{"compound": "rhombohedral BaSr3In6Ga2Ge15", "space_group": "R3", "method": "r2SCAN meta-GGA", "calculated density [g/cm^3]": 5.53, "energy relative to competing phases [meV per atom]": 39, "cohesive energy [eV/atom]": 3.45}
{"compound": "trigonal intermetallic CaScAu2Ga2", "space_group": "P-3m1", "method": "r2SCAN meta-GGA", "volume [Å^3/atom]": 20}
{"compound": "rhombohedral indium silicide InSi2", "space_group": "R-3m", "method": "HSE12s", "lowest zone-center optical phonon frequency (negative if imaginary) [cm^-1]": 31.73}
{"compound": "orthorhombic strontium hafnium oxide", "space_group": "Pnma", "system": "vacancy on the O sublattice (V_{O}), Wyck. 4c, x/a = 0.48, y/b = 0.25, z/c = 0.57", "method": "r²SCAN with HSE06 band edges", "remark": "further charges may be stable", "zero-phonon line energy E_ZPL for capture of a hole by the defect with charge +1 [eV]": 3.55, "reorganization energy for hole capture by the q = +1 defect [eV]": 0.97, "average vibrational quantum for hole capture by a center of charge +1 [meV]": 52, "Huang–Rhys factor (lower bound) for hole capture in the +1 charge state": 18.6, "classical hole capture barrier from the configuration coordinate diagram (initial charge +1) [eV]": 1.72, "emission peak energy for radiative hole capture in charge state +1 [eV]": 2.58}
{"compound": "cubic Si7C", "space_group": "P-43m", "system": "calculated at 600 K", "method": "r2SCAN meta-GGA", "phononic part of the thermal conductivity [W/(m·K)]": 37, "lattice thermal conductivity κl in the absence of isotopic disorder [W/(m·K)]": 37, "κL at 100 nm grain size [W/(m·K)]": 19, "lattice thermal diffusivity αL [mm²/s]": 17, "CV/V [MJ/(m³ K)]": 2.22, "heat-capacity-weighted mean anharmonic linewidth relative to frequency (%)": 0.98}
{"compound": "monoclinic Sc6P3TeS2", "space_group": "C2/m", "method": "r2SCAN meta-GGA", "D(EF) [per eV per atom]": 0.38}
{"compound": "trigonal Tl6Ge2O7", "space_group": "P-3", "method": "r2SCAN meta-GGA", "first-neighbor distance r(Ge–O) [Å]": 1.74, "first-neighbor distance r(Tl–O) [Å]": 2.42}
{"compound": "CuCr2As2S4", "space_group": "P3m1", "method": "r2SCAN meta-GGA", "B0 [GPa]": 53}
{"compound": "Rb2Rh3Te6", "space_group": "C2/m", "method": "r²SCAN+rVV10", "volume [Å^3/atom]": 31}
{"compound": "tetragonal intermetallic CoRh2Zn", "space_group": "P4/mmm", "method": "r2SCAN meta-GGA", "imaginary part of the interband dielectric function at 0.5 eV": 31, "imaginary part of the interband dielectric function at 0.75 eV": 30, "imaginary part of the interband dielectric function at 1 eV": 33, "imaginary part of the interband dielectric function at 1.25 eV": 45, "imaginary part of the interband dielectric function at 1.5 eV": 45, "imaginary part of the interband dielectric function at 2 eV": 26}
{"compound": "tetragonal potassium calcium fluoride K3Ca2F7", "space_group": "I4/mmm", "method": "TDDFT on the F centre (PBE0, in an embedded cluster)", "mean F-center absorption energy (TDDFT) [eV]": 2.98, "lowest F-center absorption energy (TDDFT) [eV]": 2.74, "F-center band splitting (TDDFT) [eV]": 0.73}
{"compound": "monoclinic nickel platinum silicide Ni3PtSi4", "space_group": "P21/m", "system": "neutral vacancy on the Si sublattice (V_{Si}), 2e site (0.68, 0.25, 0.7), under Si-rich conditions", "method": "r2SCAN meta-GGA", "defect formation energy [eV]": 1.2}
{"compound": "orthorhombic zinc tungsten oxide ZnW2O6", "space_group": "Pmn21", "method": "r²SCAN+U", "formation energy from the elements [eV/atom]": -1.9}
{"compound": "monoclinic V3IBr7", "space_group": "Cm", "method": "r²SCAN+U+rVV10", "in-plane hole effective mass [m₀]": 6.3, "valence band DOS mass [m₀]": 11, "300 K effective density of valence-band states NV [per cm³]": 8.8e+20, "separation of the two highest valence bands in the VBM spin channel [eV]": 0.20, "energy separation between the spin-up and spin-down valence-band maxima [eV]": 1.26}
{"compound": "triclinic C19H10AuClF4NPS", "space_group": "P-1", "method": "r²SCAN+rVV10", "number of electrons in occupied 2p states per C atom": 2.7, "mean energy of the filled carbon 2p states measured from the valence band edge [eV]": -4.60, "number of electrons in occupied 3p states per P atom": 2.7, "mean energy of the filled phosphorus 3p states measured from the valence band edge [eV]": -4.40, "number of electrons in occupied 3p states per S atom": 3.8, "mean energy of the filled sulfur 3p states measured from the valence band edge [eV]": -3.59}
{"compound": "hexagonal Ca3Ir(CN)3", "space_group": "P63/m", "method": "HSE06 hybrid DFT", "calculated E_gap [eV]": 1.4}
{"compound": "monoclinic intermetallic CuAl(001) slab", "space_group": "C2/m", "system": "Cu-terminated, with Al beneath", "method": "r2SCAN meta-GGA", "outward shift δz of outer Cu atoms with respect to mid-slab [Å]": -0.14}
{"compound": "hexagonal intermetallic RuCo5", "space_group": "P-62m", "method": "optB88-vdW", "N(E) within ~0.2 eV of EF [states/eV per atom]": 1.521, "spin polarization near the Fermi level [%]": 12.95, "maximum atom-resolved spin moment [μ_B]": 1.214}
{"compound": "Sc2Zn2In", "space_group": "P4/mbm", "method": "r2SCAN meta-GGA", "number of electrons in occupied 3d states per Sc atom": 2.0, "mean energy of the filled scandium 3d states measured from the Fermi level [eV]": -1.54, "number of electrons in occupied 3d states per Zn atom": 9.9, "mean energy of the filled zinc 3d states measured from the Fermi level [eV]": -7.57, "number of electrons in occupied 5s states per In atom": 1.3, "mean energy of the filled indium 5s states measured from the Fermi level [eV]": -6.10}
{"compound": "tetragonal zirconium tantalum niobium germanide ZrTaNb2Ge2", "space_group": "P4mm", "method": "WC", "N(E) within ~0.2 eV of EF [states/eV per atom]": 0.419}
{"compound": "tetragonal intermetallic HfIrGa5", "space_group": "P4/mmm", "method": "r2SCAN meta-GGA", "elastic shear modulus [GPa]": 46, "Young's modulus [GPa]": 123}
{"compound": "monoclinic CuSc6Se3S2", "space_group": "C2/m", "method": "r2SCAN meta-GGA", "elastic shear modulus [GPa]": 54.9, "Young's modulus [GPa]": 136, "Poisson's coefficient ν": 0.23, "calculated density [g/cm^3]": 4.55, "bulk modulus of elasticity [GPa]": 85.3, "universal anisotropy index A^U": 0.46}
{"compound": "orthorhombic Ag3NbTe2S2", "space_group": "Cmm2", "method": "r²SCAN+rVV10", "EFG tensor eigenvalue Vzz for S [×10²¹ V/m²]": -4.01, "S-site field-gradient asymmetry parameter": 0.15, "S quadrupolar coupling magnitude [MHz]": 6.73, "highest NQR transition frequency for S [MHz]": 3.38}
{"compound": "W2TiS6", "space_group": "P-6m2", "method": "r²SCAN+D3(BJ)", "calculated density [g/cm^3]": 5.953, "nearest-neighbor distance averaged over all atoms [Å]": 2.409, "cell length a [Å]": 3.213, "lattice constant c [Å]": 18.97, "mean distance between the titanium site and the 6 closest atoms [Å]": 2.399}